r²SCAN gives Ca2Au3As in Fmmm a bulk modulus of 64 GPa.

r²SCAN predicts that Ti4CuZn in P4/mmm has a field gradient Vzz (Cu) of -4.24 ×10²¹ V/m², a field gradient's asymmetry (Cu) of 0.00, a quadrupole coupling size (Cu) of 22.6 MHz, a highest NQR line (Cu) of 11.3 MHz, a field gradient Vzz (Zn) of -1.44 ×10²¹ V/m² and a field gradient's asymmetry (Zn) of 0.00.

r²SCAN gives the (20-1) facet of BiAlS2 in C2/c (terminated by half a plane of Bi, with S beneath) a surface energy of 0.42 J/m².

rev-vdW-DF2+SOC predicts that Nb2VS2Se4 in P3m1 has a density of states within about 0.2 eV of the Fermi level of 0.826 states/eV per atom, a largest spin moment on one atom of 0.709 μB and a largest orbital moment on one atom, in size of 0.015 μB.

r²SCAN predicts that AlHfTaO6 in P4_2nm (on the lattice of AlGeTaO6) has a calculated smallest direct gap of 3.415 eV.

r²SCAN predicts that Y3AgIn3Ge2 in P-62m has a unscreened plasma energy of free electrons of 3.28 eV, a least unscreened plasma energy over polarisations of 3.11 eV, a lowest plasmon of 13.36 eV, a sunlight absorbed by an opaque piece of 43 %, a daylight through a 10 nm film of 19 % and a width of hyperbolic range of 0.00 eV.

r²SCAN+U predicts that CaCuV2O7 in P2/c has a free path beyond which half of the heat is carried at 300 K by the Boltzmann equation in r2SCAN+U of 3.4 nm and a share of the heat-carrying phonons' scattering that is by four-phonon collisions at 300 K by the Boltzmann equation in r2SCAN+U of 31.0 %.

r²SCAN predicts that BaAg2ZnF8 in P-1 has a mean spins with what they induce (Ag) of 1 μB.

GGA-PBEsol predicts that Mn4GaC2As in P-6m2 (spins ferromagnetic) has a density of states within about 0.2 eV of the Fermi level of 0.588 states/eV per atom, a spin polarisation near the Fermi level of -25.34 % and a largest spin moment on one atom of 1.734 μB.

r²SCAN+rVV10 gives SnNbTe2 in P-6m2 a states at the Fermi level per eV per atom of its element (Sn 5s) of 0.094, a states at the Fermi level per eV per atom of its element (Sn 5p) of 0.43, a states at the Fermi level per eV per atom of its element (Nb 4d) of 1.30, a states at the Fermi level per eV per atom of its element (Te 5s) of 0.009 and a states at the Fermi level per eV per atom of its element (Te 5p) of 0.19.

r²SCAN predicts that Ba2Gd2Si4O13 in C2/c has a rms displacement at 298 K (Si, a) of 0.070 Å, a rms displacement at 298 K (Si, b) of 0.066 Å, a rms displacement at 298 K (Si, c) of 0.067 Å, a rms displacement at 298 K (O, a) of 0.095 Å, a rms displacement at 298 K (O, b) of 0.086 Å and a rms displacement at 298 K (O, c) of 0.085 Å.

r²SCAN+rVV10 shifted to the HSE06 gap gives CuPdCl6 in C2/m a refractive index at 589 nm (at 56° from a) of 3.33, a refractive index at 589 nm (at 8° from b) of 3.93 and a refractive index at 589 nm (at 33° from c) of 4.05.

r²SCAN predicts that a dilute Cu impurity in ZrVC2 in R-3m has a heat of solution of Cu of 1.29 eV, a heat of solution of Cu at saturation of 1.29 eV, a change of volume by one atom of Cu of 10.8 Å³ and an excess of the heat at saturation over that from the element of 0.00 eV.

r²SCAN+rVV10 gives amorphous Zn–Sn–Ge–O (14.9 at.% Zn, 12.6 at.% Sn, 10.7 at.% Ge and 61.7 at.% O) (remark: a learned potential made the glass) a density of 5.633 g/cm³, a Young's modulus of 94.383 GPa, a mean coordination of the cations of 4.874, a mean bond length of 1.973 Å and a formation energy of -1.696 eV/atom.

r²SCAN with spin–orbit coupling predicts that Zr4CoRu3 in P4/mmm has an orbital moments (spins along c, Co) of 0.053 μB and an orbital moments (spins along a, Co) of 0.053 μB.

r²SCAN+rVV10 predicts that WO(P2O7) in C2/m has a highest phonon frequency of 1373 cm-1, a highest longitudinal phonon frequency at gamma of 1372 cm-1, a mean phonon frequency of 518 cm-1, a Debye temperature of the mean phonon frequency of 994 K, a widest phonon gap of 133 cm-1 and a zero point energy of 96.3 meV/atom.